DFT results

With r2SCAN+rVV10 with HSE06 band edges, we obtain for cubic TaC(100) on a ferroelectric orthorhombic HfO₂(100) substrate (remark: this method failed a lab check: a barrier's change between two metals on one substrate) a Schottky barrier height for electrons of 1.66 eV and a Schottky barrier height for holes of 4.38 eV.
Calculations on Ga₃Fe₅Si₂ in #63 with DFT (r2SCAN) yield a mean Fe Bader volume of 11.5 Å3, a mean Ga Bader volume of 14.9 Å3 and a mean Si Bader volume of 14.7 Å3.
With r2SCAN+rVV10, we obtain for GeI₃Br₄ in #38 a crystallographic density Dx of 4.11 g/cm3, an E_coh per atom of 2.17 eV atom⁻¹ and a DOS at the Fermi level of 0.06 per eV per atom.
With DFT (r2SCAN), we obtain for LaY5In6 in Immm a mean La Bader volume of 25.6 Å3, a mean Y Bader volume of 18.7 Å3 and a mean In Bader volume of 34.5 Å3.
With r2SCAN+rVV10, we obtain for Pm-3m ScPt3(110) on Pnma GeSe(001) (remark: this method failed a lab check: work of separation) a work of separation (WoS) of 2.87 J m⁻².
Calculations on Au₆BaGe₄ in #1 with DFT (r2SCAN) yield a distance between the nearest gold and germanium atoms of 2.49 Å and a distance between the nearest barium and gold atoms of 3.33 Å.
With PET-MAD-S 1.6 (machine-learned potential), we obtain for In₂Ga₃P₃Bi₂ in #160 a Voigt–Reuss–Hill shear modulus of 25.31 GPa, a VRH Young's modulus of 65.70 GPa, an elastic tensor component C11 of 85.37 GPa, an elastic tensor component C12 of 33.79 GPa, an elastic tensor component C13 of 36.18 GPa and an elastic tensor component C33 of 107.7 GPa.
With PET-OMAD-S (machine-learned potential), we obtain for AlCuIrNb in #216 (remark: without LO-TO splitting) a highest phonon wavenumber at q = 0 (without LO–TO splitting) of 276 1/cm.
Calculations on the (101̄1) surface plane of ordered MgSe₀.₅S₀.₅ in #166 (terminated by half a plane of S, with Mg beneath, from the bulk band edges) with DFT (r2SCAN) yield a surface ionisation energy of 6.1 eV.
Calculations on the (112̄0) surface plane of ordered AlP₀.₅Sb₀.₅ in #160 (8.2 Å thick) with HSEsol yield a computed bandgap energy of 1.4 eV.
Calculations on AlWSi in #153 with DFT (r2SCAN) yield a wavelength at the reflectance minimum of 460 nm and a minimum reflectance of the dip of 40 %.
Calculations on a neutral vacant Mg site in RhNiMg₂As₂ in #31 with DFT (r2SCAN) yield a vacancy-induced Δμ_tot of 0.00 μB.